Computed values

Q: What does DFT (r2SCAN) give for Cu3Au-type ScPt$_3$?
A: The volume of the conventional unit cell (Z = 1) is 63.00 Å³ and the volume per atom is 15.75 Å³.

Task: estimate the DFT (r2SCAN) result for Ba$_2$MgPt$_2$In$_3$ in Cm.
Answer: unit cell volume (Z = 2) 428.3 Å³

Task: estimate the MACE-MPA-0 (machine-learned potential) result for LuBiSc$_2$O$_6$ in R32.
Answer: unit cell volume (hexagonal axes) 389.3 Å³ and number of atoms in the cell 30

Task: estimate the MEAM (force field) result for tetrataenite (NiFe).
Answer: unit cell volume 23.02 Å³ and number of atoms in the cell 2

Q: What does PBE+D3 give for In$_2$Ga$_2$SbP$_3$ in Cmm2?
A: The conventional cell volume (16 atoms) is 404.6 Å³ and the volume per atom is 25.29 Å³.

Q: What does DFT (PBEsol) give for Sc$_2$Co$_2$Si in C2/c?
A: The unit cell volume is 294.4 Å³ and the number of atoms in the cell is 20.

Task: estimate the DFT (r2SCAN) result for Rb$_2$Li$_6$Pd in Fm$\bar{3}$m.
Answer: cell volume 1160 Å³ and number of formula units Z 4

Q: What does DFT (r2SCAN) give for CdHgGeSiP$_4$ in I$\bar{4}$?
A: The unit-cell volume is 348.7 Å³ and the number of formula units Z is 2.

Task: estimate the DFT (PBEsol) result for TiZnGa in P6$_3$/mmc.
Answer: unit cell volume 88.84 Å³ and number of formula units Z 2

Task: estimate the r²SCAN+U result for Ba2FeAl3O8 in P3.
Answer: volume of the unit cell (Z = 1) 214.2 Å³

Q: What does MACE-MPA-0 (machine-learned potential) give for MnNi7 in P-6m2?
A: The unit cell volume (8 atoms) is 88.98 Å³ and the volume per atom is 11.12 Å³.

Q: What does PET-OMAD-S (machine-learned potential) give for MgAl$_2$CGe in P3m1?
A: The conventional cell volume is 76.60 Å³ and the number of atoms in the cell is 5.

Q: What does revPBE give for CoAg in P$\bar{6}$m2?
A: The volume of the unit cell is 30.06 Å³, the number of atoms in the cell is 2 and the volume per atom is 15.03 Å³.

Task: estimate the BEEF-vdW result for Ga$_2$Te$_2$S$_3$ in C2/m.
Answer: volume of the conventional unit cell 407.2 Å³ and number of atoms in the cell 14

Q: What does PET-OMat-S (machine-learned potential) give for RhNi$_6$Au in P4/mmm?
A: The cell volume V is 97.37 Å³ and the number of formula units Z is 1.

Q: What does DFT (PBE) give for C54 TiSi$_2$?
A: The volume of the unit cell (24 atoms) is 340.3 Å³.